Computed values

magnetite (Fe<sub>3</sub>O<sub>4</sub>) (space group Fd-3m), -1.5% uniaxial strain along [001] by SevenNet-0 (machine-learned potential) → minimum optical phonon frequency ω<sub>min</sub> at the Γ point (imaginary modes negative) -427.1 cm⁻¹